Simulation summary

junction between CaxPb1−xSnO3 (x = 0.5) and CaHfxSn1−xO3 (x = 0.75), pseudomorphic on CaHf0.75Sn0.25O3(001) / a dielectric-dependent hybrid + spin-orbit coupling (remark: this method failed a lab check: barrier for electrons) / conduction band discontinuity ΔEc (positive if higher in the second layer) 2.022 eV
Ge/Al0.5Ga0.5As on GaAs(110) / HSE06 + spin-orbit coupling (remark: this method failed a lab check: barrier for electrons) / conduction band discontinuity ΔEc (positive if higher in the second layer) 0.316 eV
junction between ZnxMg1−xSe (x = 0.1875) and MgS1−xSex (x = 0.6875), pseudomorphic on InP(110) / HSE06 + spin-orbit coupling / conduction band discontinuity ΔEc (positive if higher in the second layer) 0.139 eV / valence band discontinuity ΔEv (positive if higher in the first layer) 0.259 eV / computed bandgap of the first layer 3.213 eV / computed bandgap of the second layer 3.611 eV
junction between In0.375Ga0.625As0.5P0.5 and In0.375Al0.625As0.8125P0.1875, pseudomorphic on InP(001) / HSE06 + spin-orbit coupling / conduction band discontinuity ΔEc (positive if higher in the second layer) 0.483 eV / valence band discontinuity ΔEv (positive if higher in the first layer) 0.264 eV / computed bandgap of the first layer 0.977 eV / computed bandgap of the second layer 1.724 eV
junction between β-AlInxGa1−xO3 (x = 0.5) and β-Al0.25In0.25Ga1.5O3, pseudomorphic on β-AlIn0.5Ga0.5O3(−201) / a dielectric-dependent hybrid + spin-orbit coupling / conduction band discontinuity ΔEc (positive if higher in the second layer) -0.262 eV / computed bandgap of the first layer 5.141 eV / computed bandgap of the second layer 4.935 eV
In0.25Ga0.75As0.3125Sb0.6875/In0.3125Al0.5Ga0.1875Sb on InAs0.9375Sb0.0625(110) / HSE06 + spin-orbit coupling / conduction band discontinuity ΔEc (positive if higher in the second layer) 0.724 eV / valence band discontinuity ΔEv (positive if higher in the first layer) -0.047 eV / computed bandgap of the first layer 0.266 eV / computed bandgap of the second layer 0.943 eV
junction between InxGa1−xAs (x = 0.8125) and In0.5Al0.375Ga0.125As0.875Sb0.125, pseudomorphic on InP(001) / HSE06 + spin-orbit coupling / conduction band discontinuity ΔEc (positive if higher in the second layer) 0.520 eV / valence band discontinuity ΔEv (positive if higher in the first layer) 0.119 eV / computed bandgap of the first layer 0.421 eV / computed bandgap of the second layer 1.06 eV
Zn0.875Cd0.125Se0.3125Te0.6875/Zn0.4375Cd0.5625Se on InP(110) / HSE06 + spin-orbit coupling / conduction band discontinuity ΔEc (positive if higher in the second layer) -0.768 eV / valence band discontinuity ΔEv (positive if higher in the first layer) 0.799 eV / computed bandgap of the first layer 1.653 eV / computed bandgap of the second layer 1.684 eV